First-principles data

Q: What does HSE06 hybrid DFT give for Y11Bi4InS24 in P-1?
A: The total spin moment per formula unit is 0.00 μB.

Task: estimate the HSE06+D3 result for CsLi2BS3 in Pnma.
Answer: magnetic moment per formula unit 0.00 μB